First-principles data

| compound | space group | case | method | lowest q = 0 optical phonon frequency ν_opt (minus sign if imaginary) [cm-1] |
|---|---|---|---|---|
| BaRuAs | P4/nmm | -1% equibiaxial strain in (001) | PET-OMat-S (machine-learned potential) | 60.56 |